DFT results

* CaScOsO6 (space group P-31c), 189Os Mössbauer spectrum: r2SCAN isomer shift against a source of ¹⁸⁹Ir (Os) -1.81 mm/s
* CsOsF6 (caesium hexafluoroosmate(V)) (space group R-3m), 189Os Mössbauer spectroscopy: r2SCAN isomer shift against a source of ¹⁸⁹Ir (Os) 0.20 mm/s
* AgOsCl2F6 (space group Cmmm), 189Os Mössbauer spectroscopy: r²SCAN+rVV10 isomer shift against a source of ¹⁸⁹Ir (Os) 0.25 mm/s
* potassium osmium nitride K3OsN3 (space group Cmcm), 189Os Mössbauer spectroscopy: r2SCAN isomer shift against a source of ¹⁸⁹Ir (Os) -4.10 mm/s